Crystal; Symmetry; Theory; Result
ZnSiBi2; R3m, No. 160; DFT (PBE); "unit-cell volume (hexagonal axes, 12 atoms) 383.3 Å³; volume per atom 31.94 Å³"
marcasite-type RuAs2; Pnnm; DFT (PBEsol); "unit-cell volume 99.44 Å³; number of formula units Z 2; volume per atom 16.57 Å³"